DFT results

compound; space group; system; method; result
Cu2ZnSnTe2Se2; C2; -; Boltzmann equation in r²SCAN+rVV10; "relative coherence contribution to the lattice thermal conductivity at 300 K (dispersion-corrected r2SCAN) 1.00 %; mode-averaged phonon linewidth normalized by frequency at 300 K in r2SCAN with van der Waals corrections 1.9 %"
Fe4(OH)12·H2O; P1; -; r²SCAN+U; "energy above the convex hull 42 meV per atom; calculated density 3.27 g/cm³"
GdPt2Sn; P63/mmc; -; r²SCAN; "average atomic basin volume of gadolinium from Bader analysis 16.4 Å3; average atomic basin volume of platinum from Bader analysis 23.1 Å3; average atomic basin volume of tin from Bader analysis 19.3 Å3"
AlN; -; +1.12% shear, axes [11-20] and [1-100]; WC; reciprocal of the direction-averaged inverse hole effective mass 0.695 m0
AlGa2Ni3; P4/mmm; -; r²SCAN; resistivity–mean free path product along the worst axis 8.48 ×10⁻¹⁶ Ω m²
aragonite CaCO3; Pnma; interstitial H; HSE06; "E(+/−) - E_VBM 3.74 eV; E_CBM - E(+/−) 2.47 eV"
cubic AgCl6Cs2Sb; -; using the r2SCAN-rVV10 relaxed structure; LAK; theoretical Eg 1.9 eV
Y6CoBr10; P-1; -; r²SCAN+rVV10 shifted to the HSE06 gap; "long-wavelength refractive index 2.44; optical dielectric constant 5.95; n(589 nm) 2.19; long-wavelength refractive-index anisotropy 0.111; birefringence at 589 nm 0.324; direct absorption edge (α = 1 μm⁻¹) 0.90 eV"